InCuPd2 in I4/mmm was studied in r2SCAN, where its conventional cell volume (Z = 2) equals 121.8 Å³.
Within WC, SnGe4STe4 in R3m is found to have a cell volume V (hexagonal axes, 30 atoms) of 798.4 Å³.
Within r2SCAN+U+rVV10, Ga3FeCu2O7 in R3m is found to have a cell volume V (hexagonal axes, 39 atoms) of 425.1 Å³ and a volume per atom of 10.90 Å³.
CdK2GeS4 in I-4 was studied in LDA, where its cell volume V (Z = 2) equals 399.5 Å³.
Within r2SCAN, InRh4Nb3 in Pmma is found to have a cell volume of 254.2 Å³ and a number of formula units Z of 2.
YOsSi3 in I4mm was studied in PBEsol, where its unit cell volume (Z = 2) equals 169.6 Å³.
Within r2SCAN, Al5N4 in P-3m1 is found to have a unit cell volume of 82.44 Å³, a number of atoms in the cell of 9 and a volume per atom of 9.160 Å³.
rock-salt titanium(III) nitride in Fm-3m was studied in MS2, where its unit cell volume equals 75.89 Å³, its number of atoms in the cell equals 8 and its volume per atom equals 9.486 Å³.